DFT results

## Ti2CoIr in Fm-3m
r²SCAN results
mass per unit volume: 10.12 g cm⁻³
decomposition energy ΔE_d (compound minus competing phases): -56 meV per atom
atomization energy per atom: 6.04 eV atom⁻¹
D(E_F): 0.58 per eV per atom

## Rb5TeCl3 in P4/mmm
r²SCAN+rVV10 results
magnetic moment: 0.0 μB per atom

## BaSiB2O6 in P1
r²SCAN results
mass per unit volume: 4.29 g cm⁻³
decomposition energy ΔE_d (compound minus competing phases): 60 meV per atom
atomization energy per atom: 6.53 eV atom⁻¹

## Bi2CuO2I3 in P21/m
HSE06 results
calculated energy gap: 0.3 eV